Calculated properties

When Ag$_{2}$Al$_{2}$TeSe$_{3}$ (C2) is calculated with r2SCAN and r2SCAN+rVV10 (remark: signs depend on the cell's orientation), the electrons' part of the Pockels coefficient (r32) is 1.54 pm/V, the electrons' part of the Pockels coefficient (r43) is 1.55 pm/V, the electrons' part of the Pockels coefficient (r52) is 1.12 pm/V, the electrons' part of the Pockels coefficient (r63) is 1.15 pm/V, the electrons' part of the Pockels coefficient (r12) is -0.66 pm/V and the electrons' part of the Pockels coefficient (r41) is 1.06 pm/V.
We ran MACE-MPA-0 (machine-learned potential) on Mn2FeNi (Pmm2) (at 4 GPa) and found that its volume is 10.7 Å³ per atom.
When Ba$_{3}$Mn$_{2}$TiO$_{9}$ (P6$_{3}$/mmc) is calculated with r2SCAN+U, the largest spin moment within a sphere is 2.58 μB and the best other order less best altermagnet is -11 meV per magnetic atom.
When K2MgMo2O8·2H2O (P-1) is calculated with r2SCAN, the isochoric specific heat at 298 K is 0.686 J/(g K).
When conduction electrons in K$_{2}$Si$_{4}$O$_{9}$ (P6$_{3}$/m) is calculated with HSE06+SOC, the Seebeck coefficient at 900 K (doping 1e+18 per cm³) is -537 μV/K, the Seebeck coefficient at 900 K (doping 1e+19 per cm³) is -340 μV/K and the Seebeck coefficient at 900 K (doping 1e+20 per cm³) is -159 μV/K.
When vanadium-site Ti (Ti$_{V}$) in V$_{2}$O$_{3}$(SeO$_{4}$)$_{2}$ (C2/c) is calculated with r2SCAN with HSE06 band edges (remark: further charges may be stable), the transition level above valence band (+3/+2) is 0.08 eV, the transition level below conduction band (+3/+2) is 3.66 eV, the transition level above valence band (+2/+1) is 1.85 eV, the transition level below conduction band (+2/+1) is 1.88 eV, the transition level above valence band (+1/-1) is 1.98 eV and the transition level below conduction band (+1/-1) is 1.76 eV.
We ran r2SCAN on the (010) facet of Ni$_{3}$Pt (Pmmm) (NiPt termination above 2 Ni) and found that its work function is 5.28 eV.
We ran r2SCAN on Ca2Sn3O8 (P63mc) and found that its mean Bader basin volume (Ca) is 12.8 Å³, its mean Bader basin volume (Sn) is 10.5 Å³ and its mean Bader basin volume (O) is 15.9 Å³.
We ran r2SCAN on Ca$_{4}$ZnSe$_{5}$ (R-3m) and found that its density is 4.182 g/cm³, its mean distance to the nearest neighbour is 2.891 Å, its lattice constant a is 4.117 Å, its lattice constant c is 50.35 Å and its mean distance from the Zn site to its 6 nearest neighbours is 2.763 Å.
We ran r2SCAN+U on BaMnIrO$_{6}$ (P312) and found that its gap slope with pressure is -3.7 meV/GPa, its calculated gap slope with log volume is 0.36 eV, its calculated least direct gap slope with log volume is 0.10 eV, its log moment slope with log volume is 0.38 and its hydrostatic bulk modulus is 97.8 GPa.
We ran r2SCAN+rVV10 shifted to the HSE06 gap on C12H8O2S (P21) and found that its refractive index at 589 nm (at 29° from c) is 1.72, its refractive index at 589 nm (along b) is 1.84 and its refractive index at 589 nm (at 30° from a) is 2.01.
We ran r2SCAN on Ca2RuAu3O6 (C2/m) and found that its density is 7.999 g/cm³, its mean distance to the nearest neighbour is 2.046 Å, its lattice constant a is 5.822 Å, its lattice constant b is 10.15 Å and its β of the conventional cell is 108.4 °.
We ran PBEsol on Ca$_{2}$OS (R-3m) and found that its volume is 17.6 Å³ per atom.
When SrYAu2Zn2 (P-3m1) is calculated with PET-OMAD-S (machine-learned potential), the shear modulus (Hill average) is 21.46 GPa, the Young's modulus (Hill average) is 57.54 GPa, the elastic constant C11 is 114.6 GPa, the elastic constant C12 is 63.93 GPa, the elastic constant C13 is 38.49 GPa and the elastic constant C33 is 65.48 GPa.
When Rh3CuAl2 (P4/mmm) is calculated with r2SCAN (remark: +1.24 eV and +1.63 eV on other faces), the adsorption energy of H less that of S by r2SCAN is 2.13 eV.
We ran HSE06 on a randomly substituted solid solution of InGaP (24.6% In) (F-43m) and found that its calculated band gap with spin-orbit coupling is 2.24 eV, its calculated least direct gap is 2.35 eV and its calculated gap bowing is 0.12 eV.
When MgHfN$_{2}$ (Pnma) is calculated with r2SCAN, the shear modulus is 81.7 GPa, the Young's modulus is 211 GPa, the Poisson ratio is 0.29, the density is 7.38 g/cm³, the hydrostatic bulk modulus is 164 GPa and the universal anisotropy index is 2.2.
We ran r2SCAN on RbLiZn$_{3}$O$_{4}$ (Cm) and found that its volume is 12.6 Å³ per atom.
We ran HISS on PdCo$_{3}$SiGe$_{3}$ (Cm) (-2.4% equibiaxial strain in (100), other strain components zero) and found that its calculated band gap is 0.00 eV.
When Li$_{5}$GaS$_{4}$ (P2$_{1}$/m) is calculated with r2SCAN, the bulk over shear modulus is 2.15, the longitudinal sound speed is 5.00 km/s, the transverse sound speed is 2.68 km/s, the mean sound speed is 2.99 km/s, the Debye temperature is 348 K and the minimum lattice thermal conductivity is 0.88 W/(m K).
We ran PBEsol on KYbBr3 (Pm-3m) and found that its mean electron effective mass is 0.36 electron masses.
We ran r2SCAN on Ti$_{2}$PbC MAX phase and found that its bulk modulus is 129 GPa.
We ran r2SCAN on In$_{7}$AsSb$_{6}$ (R3m) and found that its density of states within about 0.4 eV of the Fermi level is 0.059 states/eV per atom.
We ran r2SCAN+rVV10 on GdPoI (Pmmn) and found that its mean electron effective mass is 1.40 electron masses.